Simulation summary

Zr6Sn2O [Fm-3m] | HSE06 | volume of the conventional unit cell (36 atoms): 716.2 Å³ | volume per atom: 19.90 Å³
SmFe2Si2 [I4/mmm] | r2SCAN | volume of the conventional unit cell (Z = 2): 161.1 Å³